DFT results

r2SCAN run on tetragonal LuZnSn₂ in P4/nmm, No. 129 finished: reflectivity at 450 nm = 61 %, reflectivity at 550 nm = 58 %, reflectivity at 633 nm = 55 %, reflectivity at 650 nm = 55 %
r2SCAN run on tetragonal Hf₃Ge₂ in P4/mbm, No. 127 finished: reflectivity at 450 nm = 45 %, reflectivity at 550 nm = 46 %, reflectivity at 633 nm = 46 %, reflectivity at 650 nm = 47 %
r2SCAN run on Ir3CuGa4 in I4/mmm finished: reflectivity at 450 nm = 47 %, reflectivity at 550 nm = 52 %, reflectivity at 633 nm = 60 %, reflectivity at 650 nm = 60 %
r2SCAN run on hexagonal LaSn₃ in P6₃/mmc, No. 194 finished: reflectivity at 450 nm = 62 %, reflectivity at 550 nm = 64 %, reflectivity at 633 nm = 69 %, reflectivity at 650 nm = 69 %
r2SCAN run on Cu3Te2S in Cmcm finished: reflectivity at 450 nm = 24 %, reflectivity at 550 nm = 30 %, reflectivity at 633 nm = 36 %, reflectivity at 650 nm = 36 %
r2SCAN run on cubic Ba₄Bi₃InO₁₂ in Im3̄m, No. 229 finished: reflectivity at 450 nm = 15 %, reflectivity at 550 nm = 12 %, reflectivity at 633 nm = 6 %, reflectivity at 650 nm = 5 %
r2SCAN run on tetragonal Hf₂Pd₃Cu in P4mm, No. 99 finished: reflectivity at 450 nm = 42 %, reflectivity at 550 nm = 37 %, reflectivity at 633 nm = 32 %, reflectivity at 650 nm = 32 %
r2SCAN run on rhombohedral Mg₃Zn₈Ga in R3m, No. 160 finished: reflectivity at 450 nm = 84 %, reflectivity at 550 nm = 83 %, reflectivity at 633 nm = 82 %, reflectivity at 650 nm = 82 %
r2SCAN run on Li6Sr3Pb5 in Immm finished: reflectivity at 450 nm = 48 %, reflectivity at 550 nm = 46 %, reflectivity at 633 nm = 45 %, reflectivity at 650 nm = 45 %
r2SCAN run on tetragonal Mg₁₄GaSn in P4/mmm, No. 123 finished: reflectivity at 450 nm = 85 %, reflectivity at 550 nm = 84 %, reflectivity at 633 nm = 85 %, reflectivity at 650 nm = 85 %
r2SCAN run on orthorhombic Nb₃GaN in Cmcm, No. 63 finished: reflectivity at 450 nm = 54 %, reflectivity at 550 nm = 56 %, reflectivity at 633 nm = 57 %, reflectivity at 650 nm = 57 %
r2SCAN run on cubic NbAl₁₂ in Im3̄, No. 204 finished: reflectivity at 450 nm = 72 %, reflectivity at 550 nm = 70 %, reflectivity at 633 nm = 73 %, reflectivity at 650 nm = 73 %